Computed values

According to r2SCAN, K$_{3}$GeO$_{3}$NH$_{2}$ (P-1) has a zz component of the Ge electric-field-gradient tensor in its principal axis system of 5.41 ×10²¹ V/m², an EFG asymmetry parameter η at the Ge site of 0.06, an absolute value of the nuclear quadrupole coupling constant of germanium of 25.7 MHz, a highest Ge NQR frequency of 4.27 MHz, a zz component of the N electric-field-gradient tensor in its principal axis system of -6.06 ×10²¹ V/m² and an EFG asymmetry parameter η at the N site of 0.43. According to r2SCAN, In$_{4}$Cu$_{2}$Ca$_{3}$ (C2/m) has a zz component of the Cu electric-field-gradient tensor in its principal axis system of 5.60 ×10²¹ V/m², an EFG asymmetry parameter η at the Cu site of 0.09, an absolute value of the nuclear quadrupole coupling constant of copper of 29.8 MHz and a highest Cu NQR frequency of 14.9 MHz. According to r2SCAN, NiMn$_{3}$ (P4/mmm) has a zz component of the Ni electric-field-gradient tensor in its principal axis system of -2.90 ×10²¹ V/m², an EFG asymmetry parameter η at the Ni site of 0.05, an absolute value of the nuclear quadrupole coupling constant of nickel of 11.4 MHz and a highest Ni NQR frequency of 5.69 MHz. According to r2SCAN, BaMgSn (Pnma) has a zz component of the Ba electric-field-gradient tensor in its principal axis system of 6.47 ×10²¹ V/m², an EFG asymmetry parameter η at the Ba site of 0.15, an absolute value of the nuclear quadrupole coupling constant of barium of 36.9 MHz, a highest Ba NQR frequency of 18.5 MHz, a zz component of the Mg electric-field-gradient tensor in its principal axis system of 0.37 ×10²¹ V/m² and an EFG asymmetry parameter η at the Mg site of 0.09. At the r2SCAN level, Ta$_{7}$YO$_{19}$ (P-6c2) shows a zz component of the Y electric-field-gradient tensor in its principal axis system of 0.99 ×10²¹ V/m² and an EFG asymmetry parameter η at the Y site of 0.00. According to r2SCAN, Pt$_{9}$Mn$_{2}$Ti (P4/mmm) has a zz component of the Ti electric-field-gradient tensor in its principal axis system of -0.48 ×10²¹ V/m², an EFG asymmetry parameter η at the Ti site of 0.00, an absolute value of the nuclear quadrupole coupling constant of titanium of 2.85 MHz, a highest Ti NQR frequency of 0.611 MHz, a zz component of the Mn electric-field-gradient tensor in its principal axis system of 0.21 ×10²¹ V/m² and an EFG asymmetry parameter η at the Mn site of 0.00. According to r2SCAN+rVV10, Sr3SbP (Pnma) has a zz component of the Sb electric-field-gradient tensor in its principal axis system of -5.02 ×10²¹ V/m², an EFG asymmetry parameter η at the Sb site of 0.27, an absolute value of the nuclear quadrupole coupling constant of antimony of 65.9 MHz, a highest Sb NQR frequency of 19.5 MHz, a zz component of the P electric-field-gradient tensor in its principal axis system of 1.73 ×10²¹ V/m² and an EFG asymmetry parameter η at the P site of 0.87. At the r2SCAN level, Y$_{3}$CF$_{3}$ (R-3) shows a zz component of the Y electric-field-gradient tensor in its principal axis system of 9.49 ×10²¹ V/m², an EFG asymmetry parameter η at the Y site of 0.34, a zz component of the C electric-field-gradient tensor in its principal axis system of -0.01 ×10²¹ V/m², a zz component of the F electric-field-gradient tensor in its principal axis system of -1.06 ×10²¹ V/m² and an EFG asymmetry parameter η at the F site of 0.47. According to r2SCAN, AlV$_{2}$C MAX phase has a zz component of the V electric-field-gradient tensor in its principal axis system of 1.67 ×10²¹ V/m², an EFG asymmetry parameter η at the V site of 0.00, an absolute value of the nuclear quadrupole coupling constant of vanadium of 2.09 MHz, a highest V NQR frequency of 0.449 MHz, a zz component of the Al electric-field-gradient tensor in its principal axis system of -3.43 ×10²¹ V/m² and an EFG asymmetry parameter η at the Al site of 0.00. According to r2SCAN, Pb$_{8}$CdB$_{6}$O$_{18}$ (R-3) has a zz component of the Cd electric-field-gradient tensor in its principal axis system of -5.11 ×10²¹ V/m², an EFG asymmetry parameter η at the Cd site of 0.00, a zz component of the B electric-field-gradient tensor in its principal axis system of 2.64 ×10²¹ V/m², an EFG asymmetry parameter η at the B site of 0.02, an absolute value of the nuclear quadrupole coupling constant of boron of 2.59 MHz and a highest B NQR frequency of 1.29 MHz. According to r2SCAN, VTlK$_{2}$O$_{4}$ (Pmmn) has a zz component of the K electric-field-gradient tensor in its principal axis system of -1.53 ×10²¹ V/m², an EFG asymmetry parameter η at the K site of 0.67, an absolute value of the nuclear quadrupole coupling constant of potassium of 2.23 MHz, a highest K NQR frequency of 1.19 MHz, a zz component of the Tl electric-field-gradient tensor in its principal axis system of -19.6 ×10²¹ V/m² and an EFG asymmetry parameter η at the Tl site of 0.24. At the r2SCAN level, IrY$_{2}$Si (Amm2) shows a zz component of the Si electric-field-gradient tensor in its principal axis system of -1.05 ×10²¹ V/m². According to r2SCAN, BiMg$_{2}$ (I4/mmm) has a zz component of the Bi electric-field-gradient tensor in its principal axis system of -10.8 ×10²¹ V/m², an EFG asymmetry parameter η at the Bi site of 0.00, an absolute value of the nuclear quadrupole coupling constant of bismuth of 110 MHz and a highest Bi NQR frequency of 18.3 MHz. According to r2SCAN, CuIr$_{4}$La$_{2}$As$_{3}$ (P-4m2) has a zz component of the La electric-field-gradient tensor in its principal axis system of 1.73 ×10²¹ V/m², an absolute value of the nuclear quadrupole coupling constant of lanthanum of 8.61 MHz, a highest La NQR frequency of 1.75 MHz, a zz component of the Cu electric-field-gradient tensor in its principal axis system of -0.53 ×10²¹ V/m² and an EFG asymmetry parameter η at the Cu site of 0.00. According to r2SCAN+rVV10, SnMgSb (P2$_{1}$/m) has a zz component of the Mg electric-field-gradient tensor in its principal axis system of 1.47 ×10²¹ V/m², an EFG asymmetry parameter η at the Mg site of 0.25, an absolute value of the nuclear quadrupole coupling constant of magnesium of 7.09 MHz, a highest Mg NQR frequency of 2.10 MHz, a zz component of the Sn electric-field-gradient tensor in its principal axis system of -2.05 ×10²¹ V/m² and an EFG asymmetry parameter η at the Sn site of 0.52. At the r2SCAN level, Ag$_{4}$MgSb$_{2}$ (R-3m) shows a zz component of the Mg electric-field-gradient tensor in its principal axis system of 0.18 ×10²¹ V/m², an EFG asymmetry parameter η at the Mg site of 0.00, an absolute value of the nuclear quadrupole coupling constant of magnesium of 0.881 MHz, a highest Mg NQR frequency of 0.264 MHz, a zz component of the Sb electric-field-gradient tensor in its principal axis system of 6.22 ×10²¹ V/m² and an EFG asymmetry parameter η at the Sb site of 0.00. According to r2SCAN, PtFeLa$_{2}$N (P4/mmm) has a zz component of the N electric-field-gradient tensor in its principal axis system of -0.17 ×10²¹ V/m², an EFG asymmetry parameter η at the N site of 0.00, an absolute value of the nuclear quadrupole coupling constant of nitrogen of 0.082 MHz and a highest N NQR frequency of 0.062 MHz. At the r2SCAN level, LaZn3Si2 (C2/m) shows a zz component of the La electric-field-gradient tensor in its principal axis system of 3.64 ×10²¹ V/m², an EFG asymmetry parameter η at the La site of 0.79, an absolute value of the nuclear quadrupole coupling constant of lanthanum of 18.1 MHz and a highest La NQR frequency of 3.63 MHz. According to r2SCAN, Ba2Au3Sn4Sb (P-4m2) has a zz component of the Ba electric-field-gradient tensor in its principal axis system of -2.90 ×10²¹ V/m², an EFG asymmetry parameter η at the Ba site of 0.27, an absolute value of the nuclear quadrupole coupling constant of barium of 16.6 MHz, a highest Ba NQR frequency of 8.38 MHz, a zz component of the Sb electric-field-gradient tensor in its principal axis system of -19.5 ×10²¹ V/m² and an EFG asymmetry parameter η at the Sb site of 0.00. According to r2SCAN, CoNb$_{2}$ (I4/mcm) has a zz component of the Nb electric-field-gradient tensor in its principal axis system of 5.60 ×10²¹ V/m², an EFG asymmetry parameter η at the Nb site of 0.63, an absolute value of the nuclear quadrupole coupling constant of niobium of 43.4 MHz, a highest Nb NQR frequency of 6.99 MHz, a zz component of the Co electric-field-gradient tensor in its principal axis system of 0.70 ×10²¹ V/m² and an EFG asymmetry parameter η at the Co site of 0.00. According to r2SCAN, La2Ru2Si2C (C2/m) has a zz component of the La electric-field-gradient tensor in its principal axis system of 5.14 ×10²¹ V/m², an EFG asymmetry parameter η at the La site of 0.50, an absolute value of the nuclear quadrupole coupling constant of lanthanum of 25.6 MHz, a highest La NQR frequency of 5.35 MHz, a zz component of the Ru electric-field-gradient tensor in its principal axis system of -2.78 ×10²¹ V/m² and an EFG asymmetry parameter η at the Ru site of 0.38. According to r2SCAN+U, GaMn$_{2}$YSr$_{2}$O$_{7}$ (Ima2) has a zz component of the Mn electric-field-gradient tensor in its principal axis system of 10.2 ×10²¹ V/m², an EFG asymmetry parameter η at the Mn site of 0.20, an absolute value of the nuclear quadrupole coupling constant of manganese of 81.1 MHz, a highest Mn NQR frequency of 24.1 MHz, a zz component of the Ga electric-field-gradient tensor in its principal axis system of -8.12 ×10²¹ V/m² and an EFG asymmetry parameter η at the Ga site of 0.04. At the r2SCAN level, Bi$_{2}$GaZr$_{3}$Hf$_{3}$ (P-62m) shows a zz component of the Hf electric-field-gradient tensor in its principal axis system of -17.3 ×10²¹ V/m², an EFG asymmetry parameter η at the Hf site of 0.80, an absolute value of the nuclear quadrupole coupling constant of hafnium of 1408 MHz, a highest Hf NQR frequency of 281 MHz, a zz component of the Zr electric-field-gradient tensor in its principal axis system of 0.96 ×10²¹ V/m² and an EFG asymmetry parameter η at the Zr site of 0.34. According to r2SCAN, ZnPd$_{3}$Y$_{2}$Si$_{4}$ (P-4m2) has a zz component of the Y electric-field-gradient tensor in its principal axis system of 3.94 ×10²¹ V/m², an EFG asymmetry parameter η at the Y site of 0.22, a zz component of the Zn electric-field-gradient tensor in its principal axis system of -2.21 ×10²¹ V/m², an EFG asymmetry parameter η at the Zn site of 0.00, an absolute value of the nuclear quadrupole coupling constant of zinc of 6.52 MHz and a highest Zn NQR frequency of 1.96 MHz.